{"compound": "ZrVNiSi3", "space_group": "Amm2", "method": "MACE-MPA-0 (machine-learned potential)", "conventional cell volume [Å³]": 172.4, "number of atoms in the cell": 12}
{"compound": "L12 MnNi3", "space_group": "Pm-3m, cubic", "method": "DFT-PBEsol", "conventional cell volume (Z = 1) [Å³]": 43.20}
{"compound": "rhombohedral ordered ZrW0.5Mo1.5", "space_group": "R-3m, rhombohedral", "method": "vdW-DF2", "conventional cell volume (hexagonal axes, 18 atoms) [Å³]": 351.3}
{"compound": "Rb2HfCl2I4", "space_group": "C2/m", "method": "DFT-PBEsol", "conventional cell volume [Å³]": 659.9, "number of formula units Z": 2}
{"compound": "tetragonal O9Pb3SnTi2", "space_group": "P4/mmm, tetragonal", "method": "DFT-PBEsol", "conventional cell volume [Å³]": 188.4, "number of atoms in the cell": 15}
{"compound": "Gd2Cu2S5", "space_group": "P42/m", "method": "DFT-PBEsol", "conventional cell volume [Å³]": 354.5, "number of formula units Z": 2}
{"compound": "trigonal BaCd2Sb2", "space_group": "P-3m1, trigonal", "method": "r2SCAN+rVV10", "conventional cell volume [Å³]": 160.6, "number of formula units Z": 1}
{"compound": "KAgS", "space_group": "I4/mmm", "method": "DFT-PBE", "conventional cell volume [Å³]": 836.6, "number of atoms in the cell": 24}
{"compound": "hexagonal ordered Si0.5Ge0.5", "space_group": "P63/mmc, hexagonal", "method": "GFN1-xTB (tight binding)", "conventional cell volume [Å³]": 74.33, "number of atoms in the cell": 4}
{"compound": "trigonal tellurium", "method": "PBE+D3(BJ)", "conventional cell volume [Å³]": 95.29, "number of atoms in the cell": 3}
{"compound": "BN", "space_group": "P-6m2", "method": "GFN1-xTB (tight binding)", "conventional cell volume (4 atoms) [Å³]": 37.03, "volume per atom [Å³]": 9.259}
{"compound": "cubic GeLiPdY", "space_group": "F-43m, cubic", "method": "MS2", "conventional cell volume [Å³]": 270.8, "number of formula units Z": 4, "volume per atom [Å³]": 16.93}